Ni<sub>4</sub>Ta<sub>3</sub> in I4/mmm
functional: DFT-PBEsol
volume of the conventional unit cell: 189.2 Å³
number of atoms in the cell: 14
volume per atom: 13.52 Å³

Cu<sub>3</sub>Se<sub>3</sub>TaTe in R3m
functional: DFT-r2SCAN
volume of the conventional unit cell (hexagonal axes): 568.1 Å³
number of atoms in the cell: 24

BaLuO<sub>8</sub>P<sub>2</sub> in P-3m1
functional: PET-OMat-S (machine-learned potential)
volume of the conventional unit cell (Z = 1): 193.3 Å³

Mg<sub>2</sub>O<sub>3</sub>Zn in P-3m1
functional: DFT-PBE
volume of the conventional unit cell: 58.74 Å³
number of formula units Z: 1
volume per atom: 9.789 Å³

gold
functional: optB88-vdW
volume of the conventional unit cell (4 atoms): 71.98 Å³

AgHg2TcF6 in P2/m
functional: DFT-r2SCAN
volume of the conventional unit cell: 181.6 Å³
number of atoms in the cell: 10

CrO<sub>5</sub>V in Cc
functional: r²SCAN+U
volume of the conventional unit cell: 276.9 Å³
number of atoms in the cell: 28

Y3PbC in Pm-3m
functional: DFT-r2SCAN
volume of the conventional unit cell: 118.2 Å³
number of atoms in the cell: 5
volume per atom: 23.65 Å³

B<sub>4</sub>PtY in I4/mmm
functional: DFT-r2SCAN
volume of the conventional unit cell: 532.3 Å³
number of formula units Z: 8

AlGaNP in Cc
functional: DFT-HSE06
volume of the conventional unit cell: 238.8 Å³
number of atoms in the cell: 16
volume per atom: 14.93 Å³

TiWRh2 in P4/mmm
functional: DFT-PBEsol
volume of the conventional unit cell: 57.73 Å³
number of formula units Z: 1

BCT-zinc oxide
functional: PBEsol+D3(BJ)
volume of the conventional unit cell: 96.57 Å³
number of formula units Z: 4

beryllium molybdate in I-4
functional: SevenNet-0 (machine-learned potential)
volume of the conventional unit cell (Z = 2): 245.0 Å³
volume per atom: 20.41 Å³

potassium lanthanum sulfide in R-3m
functional: DFT-PBEsol
volume of the conventional unit cell (hexagonal axes, 12 atoms): 338.1 Å³
volume per atom: 28.18 Å³

Cd2HfNbO6 in R-3
functional: DFT-r2SCAN
volume of the conventional unit cell (hexagonal axes): 936.0 Å³
number of atoms in the cell: 60

LiAgGeS3 in P21
functional: DFT-PBE
volume of the conventional unit cell (Z = 2): 263.3 Å³

MnFeCoGe$_2$ in Pmma
functional: DFT-r2SCAN
volume of the conventional unit cell (Z = 2): 138.6 Å³

A15 Cr3Ga in Pm-3n
functional: RPBE
volume of the conventional unit cell: 99.04 Å³
number of atoms in the cell: 8

barium azide in P2<sub>1</sub>/m
functional: B3LYP
volume of the conventional unit cell (14 atoms): 239.1 Å³
volume per atom: 17.08 Å³

P<sub>3</sub>Tc<sub>2</sub> in C2/m
functional: DFT-PBEsol
volume of the conventional unit cell (20 atoms): 280.1 Å³

IrSnTe<sub>4</sub> in C2/m
functional: PET-MAD-S 1.6 (machine-learned potential)
volume of the conventional unit cell (12 atoms): 338.6 Å³

ZnBe2S3 in Imm2
functional: r²SCAN+rVV10
volume of the conventional unit cell (12 atoms): 190.3 Å³

B1 germanium carbide
functional: GFN1-xTB (tight binding)
volume of the conventional unit cell (Z = 4): 84.92 Å³
volume per atom: 10.61 Å³

Pd<sub>2</sub>V in Immm
functional: DFT (LDA)
volume of the conventional unit cell: 81.05 Å³
number of atoms in the cell: 6

As<sub>3</sub>Mo<sub>2</sub>P in P1
functional: DFT-r2SCAN
volume of the conventional unit cell: 198.1 Å³
number of atoms in the cell: 12

ScIn2AlGaN5 in Cm
functional: DFT (LDA)
volume of the conventional unit cell: 260.0 Å³
number of atoms in the cell: 20
volume per atom: 13.00 Å³

O<sub>4</sub>TaTl in Cmc2<sub>1</sub>
functional: DFT-PBE
volume of the conventional unit cell: 344.8 Å³
number of formula units Z: 4
volume per atom: 14.37 Å³

Bi<sub>2</sub>BrO<sub>4</sub>Sm in P4/mmm
functional: MACE-MPA-0 (machine-learned potential)
volume of the conventional unit cell (8 atoms): 146.5 Å³

B<sub>4</sub>Ir<sub>9</sub>Mn<sub>3</sub> in P-6m2
functional: DFT-r2SCAN
volume of the conventional unit cell (Z = 1): 199.7 Å³

KCd2Zn2As3 in R-3m
functional: DFT-HSE06
volume of the conventional unit cell (hexagonal axes, Z = 3): 594.5 Å³
volume per atom: 24.77 Å³

F<sub>10</sub>Pb<sub>3</sub>Ti in Pmmm
functional: PET-MAD-S 1.6 (machine-learned potential)
volume of the conventional unit cell: 188.7 Å³
number of formula units Z: 1
volume per atom: 13.48 Å³

HfPb<sub>3</sub>S<sub>9</sub>Zr<sub>2</sub> in P3m1
functional: DFT-r2SCAN
volume of the conventional unit cell: 388.7 Å³
number of atoms in the cell: 15